First-principles data

| formula | space group | method | result |
|---|---|---|---|
| LuBiCl6 | C2 | r²SCAN | cell volume V 509.8 Å³; number of formula units Z 2 |
| PbGeO$_{4}$ | I4$_{1}$md, no. 109 | PET-OMAD-S (machine-learned potential) | volume of the conventional unit cell (24 atoms) 283.3 Å³ |